Task: estimate the HSE06 hybrid DFT result for SrNb2O6 (strontium metaniobate) (P-3, #147).
Answer: unit-cell volume (9 atoms) 129.8 Å³ and volume per atom 14.42 Å³

Q: What does r2SCAN meta-GGA give for Sc5Pt2Au2 (Cmce, #64)?
A: The cell volume (36 atoms) is 724.0 Å³.

Q: What does PET-OMAD-S (machine-learned potential) give for Ti2NbAl5 (Pmmm, #47)?
A: The cell volume V is 126.2 Å³ and the number of atoms in the cell is 8.

Q: What does PET-OMAD-S (machine-learned potential) give for HfNiGe2 (Pmn2_1, #31)?
A: The volume of the conventional unit cell is 125.2 Å³ and the number of atoms in the cell is 8.

Q: What does PET-OMat-S (machine-learned potential) give for SrAl2ZrO6 (R32, #155)?
A: The unit-cell volume (hexagonal axes) is 315.7 Å³ and the number of formula units Z is 3.

Q: What does r2SCAN+rVV10 give for La3SiBr3 (Pm-3m, #221)?
A: The unit-cell volume (Z = 1) is 225.3 Å³.

Q: What does r2SCAN meta-GGA give for K2CS3 (C2/c, #15)?
A: The volume of the unit cell is 776.6 Å³, the number of atoms in the cell is 24 and the volume per atom is 32.36 Å³.

Q: What does r2SCAN meta-GGA give for MgGeSb2O8 (C2/m)?
A: The unit cell volume (24 atoms) is 298.0 Å³.